r2SCAN+rVV10 run on TcC3O3Cl (I-43m) finished: Cl 3p orbital occupancy per atom = 5.4, centre of gravity of the occupied Cl 3p states with respect to the top of the valence band = -3.22 eV
r2SCAN meta-GGA run on La2RhP (No. 38) finished: colour parameter L* = 74, CIE a* = 2, CIELAB yellow-blue coordinate b* = 0.00, CIELAB chroma = 2
r2SCAN meta-GGA run on CoNi3Si4 (No. 11), S in dilute solid solution (remark: it replaces Si) finished: enthalpy of solution at saturation = 1.42 eV, solute-induced volume change = 1.6 Å³ per solute atom
r2SCAN+U run on Ra4YMn3O12 (No. 166) finished: net magnetic moment μ = 0.40 μ_B/atom
r2SCAN+rVV10 run on (001)-oriented In2SbP surface (No. 122), terminated by half a layer of In, with SbP beneath, from the bulk band edges finished: surface electron affinity χ = 4.19 eV
r2SCAN meta-GGA run on LaRh2Al5 (No. 71) finished: interband part of Im ε(ω) at a photon energy of 0.5 eV = 52, interband part of Im ε(ω) at a photon energy of 0.75 eV = 40, interband part of Im ε(ω) at a photon energy of 1 eV = 37, interband part of Im ε(ω) at a photon energy of 1.25 eV = 29, interband part of Im ε(ω) at a photon energy of 1.5 eV = 20, interband part of Im ε(ω) at a photon energy of 2 eV = 15
r2SCAN + SOC run on Ag2HfAs2O6 (No. 12) finished: magnitude of the valence-band spin splitting = 0.00 meV, VB spin-splitting coefficient α = 0.00 eV Å, conduction-band spin splitting = 0.00 meV, spin-splitting parameter α of the conduction band = 0.00 eV Å
G0W0+BSE run on Nb2O5 (niobia) (No. 2) finished: binding energy of the first direct exciton = 0.673 eV, energy of the lowest optically active exciton = 4.313 eV, index of refraction at 589 nm (excitons included) = 2.264 [experimental value: Nb2O5 (B, C2/c): refractive index 2.64 (at 632.8 nm)]